cobalt(III) selenide (R-3c, #167) by r²SCAN -> plasma frequency ω_p 1.19 eV, rms band velocity at the Fermi level 2.06 ×10⁵ m/s, ρλ 79.2 ×10⁻¹⁶ Ω m², minimum plasma frequency 1.15 eV, ω_p,max 1.26 eV, resistivity–mean free path product along the best axis 71.5 ×10⁻¹⁶ Ω m²
PtRhSr4 (C2/c, #15) by r²SCAN -> plasma frequency ω_p 2.27 eV, rms band velocity at the Fermi level 3.81 ×10⁵ m/s, ρλ 38.6 ×10⁻¹⁶ Ω m², minimum plasma frequency 1.78 eV, ω_p,max 2.87 eV, resistivity–mean free path product along the best axis 25.6 ×10⁻¹⁶ Ω m²
Sn2InLa2 (P4/mbm, #127) by r²SCAN -> plasma frequency ω_p 3.01 eV, rms band velocity at the Fermi level 4.39 ×10⁵ m/s, ρλ 24.7 ×10⁻¹⁶ Ω m², minimum plasma frequency 2.75 eV, ω_p,max 3.46 eV, resistivity–mean free path product along the best axis 18.2 ×10⁻¹⁶ Ω m²
Ga9Co3Sm2 (Cmcm, #63) by r²SCAN -> plasma frequency ω_p 2.77 eV, rms band velocity at the Fermi level 3.49 ×10⁵ m/s, ρλ 24.0 ×10⁻¹⁶ Ω m², minimum plasma frequency 2.13 eV, ω_p,max 3.07 eV, resistivity–mean free path product along the best axis 19.6 ×10⁻¹⁶ Ω m²
BiAc6O12 (R-3, #148) by r²SCAN -> plasma frequency ω_p 0.68 eV, rms band velocity at the Fermi level 0.69 ×10⁵ m/s, ρλ 82.6 ×10⁻¹⁶ Ω m², minimum plasma frequency 0.39 eV, ω_p,max 0.78 eV, resistivity–mean free path product along the best axis 63.4 ×10⁻¹⁶ Ω m²
RhV3Ta2 (P6_3/mmc, #194) by r²SCAN -> plasma frequency ω_p 3.18 eV, rms band velocity at the Fermi level 2.62 ×10⁵ m/s, ρλ 14.2 ×10⁻¹⁶ Ω m², minimum plasma frequency 2.54 eV, ω_p,max 4.17 eV, resistivity–mean free path product along the best axis 8.40 ×10⁻¹⁶ Ω m²
CoNiIr2 (C2/m) by r²SCAN -> plasma frequency ω_p 6.80 eV, rms band velocity at the Fermi level 4.84 ×10⁵ m/s, ρλ 5.90 ×10⁻¹⁶ Ω m², minimum plasma frequency 5.61 eV, ω_p,max 7.57 eV, resistivity–mean free path product along the best axis 5.01 ×10⁻¹⁶ Ω m²
TaTi4Ba5O15 (Cmmm, #65) by r2SCAN+U -> plasma frequency ω_p 1.40 eV, rms band velocity at the Fermi level 3.38 ×10⁵ m/s, ρλ 87.1 ×10⁻¹⁶ Ω m², minimum plasma frequency 0.43 eV, ω_p,max 1.77 eV, resistivity–mean free path product along the best axis 52.7 ×10⁻¹⁶ Ω m²
CeRhSi2 (Cmcm) by r²SCAN -> plasma frequency ω_p 2.82 eV, rms band velocity at the Fermi level 2.56 ×10⁵ m/s, ρλ 19.0 ×10⁻¹⁶ Ω m², minimum plasma frequency 1.58 eV, ω_p,max 3.40 eV, resistivity–mean free path product along the best axis 13.9 ×10⁻¹⁶ Ω m²
Ba2PtGe (Amm2) by r²SCAN -> plasma frequency ω_p 2.23 eV, rms band velocity at the Fermi level 3.86 ×10⁵ m/s, ρλ 42.5 ×10⁻¹⁶ Ω m², minimum plasma frequency 1.09 eV, ω_p,max 3.24 eV, resistivity–mean free path product along the best axis 23.1 ×10⁻¹⁶ Ω m²
GaFeNb4 (P4/mcc, #124) by r²SCAN -> plasma frequency ω_p 1.80 eV, rms band velocity at the Fermi level 1.49 ×10⁵ m/s, ρλ 26.0 ×10⁻¹⁶ Ω m², minimum plasma frequency 1.72 eV, ω_p,max 1.94 eV, resistivity–mean free path product along the best axis 24.7 ×10⁻¹⁶ Ω m²
ordered Mg2.5Zn0.5In (I4/mmm, #139) by r²SCAN -> plasma frequency ω_p 7.54 eV, rms band velocity at the Fermi level 11.5 ×10⁵ m/s, ρλ 10.4 ×10⁻¹⁶ Ω m², minimum plasma frequency 6.52 eV, ω_p,max 8.01 eV, resistivity–mean free path product along the best axis 9.42 ×10⁻¹⁶ Ω m²
IrFe4W (F-43m, #216) by r²SCAN -> plasma frequency ω_p 3.40 eV, rms band velocity at the Fermi level 2.96 ×10⁵ m/s, ρλ 13.3 ×10⁻¹⁶ Ω m², charge-current spin polarization P_j 8 %
LaNiIr2Al4 (R-3m) by r²SCAN -> plasma frequency ω_p 4.13 eV, rms band velocity at the Fermi level 5.35 ×10⁵ m/s, ρλ 17.8 ×10⁻¹⁶ Ω m², minimum plasma frequency 2.48 eV, ω_p,max 4.75 eV, resistivity–mean free path product along the best axis 14.4 ×10⁻¹⁶ Ω m²
Pd9Hf2Mg (P4/mmm, #123) by r²SCAN -> plasma frequency ω_p 3.74 eV, rms band velocity at the Fermi level 4.37 ×10⁵ m/s, ρλ 18.3 ×10⁻¹⁶ Ω m², minimum plasma frequency 2.41 eV, ω_p,max 4.25 eV, resistivity–mean free path product along the best axis 15.0 ×10⁻¹⁶ Ω m²
Al2Pd8Zr (C2/m, #12) by r²SCAN -> plasma frequency ω_p 3.68 eV, rms band velocity at the Fermi level 4.29 ×10⁵ m/s, ρλ 16.9 ×10⁻¹⁶ Ω m², minimum plasma frequency 3.25 eV, ω_p,max 3.95 eV, resistivity–mean free path product along the best axis 15.0 ×10⁻¹⁶ Ω m²